Simulation summary

Crystal & Symmetry & Method & Energy above the hull (EAH) [meV/atom] & Cohesion energy [eV atom⁻¹] & D(E$_F$) [per eV per atom] & Bare linear specific-heat coefficient γ$_b$ [mJ/(mol K²)] & Crystal density [g/cc] \\
\hline
intermetallic RuIn$_2$ & P4/mmm & r2SCAN & 48 & 3.87 & 0.42 & 2.94 & 8.69 \\